Mo5N4 (Pnma), spin polarization neglected by r²SCAN -> volume 10.7 Å³/atom
YW2MoO8 (P2/c) by r2SCAN+U -> net magnetic moment 0.00 μB/atom
Hf2Fe2Ir2ZnAl (P-4m2) by r²SCAN -> sizes of spin moments (with spin-orbit coupling, Fe) 2.35 μB
C10H20N2O2 (P-1) by r2SCAN+rVV10 shifted to the HSE06 gap -> onset of direct absorption at 1 per μm 5.96 eV, computed onset above band gap 0.03 eV, onset of direct absorption at 10 per μm 6.06 eV, direct absorption at 589 nm 0.00 per μm, efficiency of an ideal solar cell 0.5 μm thick by direct absorption 0.0 %
Cu3P11 (Cm) by r²SCAN -> energy above hull 22 meV/atom, cohesive energy 3.62 eV/atom, density 3.50 g/cm³
InSnSe3 (P-31m) by r2SCAN+rVV10 -> mean Bader basin volume (In) 17.7 Å³, mean Bader basin volume (Sn) 22.5 Å³, mean Bader basin volume (Se) 32.9 Å³
Rb2HoGaI6 (R-3) by r2SCAN+rVV10 -> distance to the next valence band 0.64 eV
MnRh4Sn2 (R-3m), 119Sn Mössbauer spectrum by r²SCAN -> isomer shift against CaSnO3 or SnO2 (Sn) 1.43 mm/s, quadrupole splitting (Sn) -0.08 mm/s, field gradient Vzz (Sn) 1.01 ×10²¹ V/m², field gradient's asymmetry (Sn) 0.00
CaMg14MnO16 (Pmmm) by r2SCAN+U shifted to the HSE06 gap -> refractive index at long wavelengths 1.73, electronic permittivity 3.01, refractive index at 589 nm 1.75, birefringence at long wavelengths 0.013, birefringence at 589 nm 0.014, Abbe number 56
Ba2YHO3 (P4/nmm), H-site vacancy (V_H) by r2SCAN with HSE06 band edges -> zero phonon line (hole capture at charge 0) 3.20 eV, relaxation energy (hole capture at charge 0) 0.98 eV, mean phonon energy (hole capture at charge 0) 46 meV, classical barrier to nonradiative capture (hole capture at charge 0) 1.25 eV, emission peak if radiative (hole capture at charge 0) 2.22 eV, emission width at 300 K (hole capture at charge 0) 0.59 eV
La12InGe5 (Immm) by r²SCAN -> volume 31.4 Å³/atom
NiPt6Cu (C2/m) by r²SCAN -> net magnetic moment 0.35 μB/atom
ordered Ba0.75Ca0.25B6 (P4/mmm) by r²SCAN -> elastic constant (C11) 410 GPa, elastic constant (C12) 22.1 GPa, elastic constant (C13) 22.6 GPa, elastic constant (C33) 407 GPa, elastic constant (C44) 87.4 GPa, elastic constant (C66) 100 GPa
SrZnSb2 (Pnma), (001) surface, outermost layer SrZnSb2, subsurface SrZnSb2 by r2SCAN+rVV10 -> surface energy 0.67 J/m2
Ca15NiIr4O24 (C2) by r2SCAN+U -> sizes of spin moments (with spin-orbit coupling, Ni) 1.66 μB
CeBr3 (P63/m) by r2SCAN+U and HSE06 -> electronic permittivity 4.08, ionic permittivity 6.38, refractive index 2.02, birefringence 0.110, reflectance below the gap 0.114, electronic polarisability 15.2 Å³ per formula unit; vs measured: refractive index 1.9 (single crystal, at 371 nm)